LuScGe2O7 [No. 5] was studied in PBEsol, where its unit cell volume equals 283.9 Å³ and its number of formula units Z equals 2. Within MACE-MPA-0 (machine-learned potential), the indium titanium oxide InTiO3 [No. 221] is found to have a unit cell volume (5 atoms) of 61.09 Å³. the magnesium nickel antimonide MgNi2Sb [No. 71] was studied in BLYP, where its unit cell volume equals 125.1 Å³ and its number of formula units Z equals 2. Within r²SCAN, Sc3Ni2Zn9 intermetallic [No. 71] is found to have a unit cell volume (28 atoms) of 427.6 Å³ and a volume per atom of 15.27 Å³.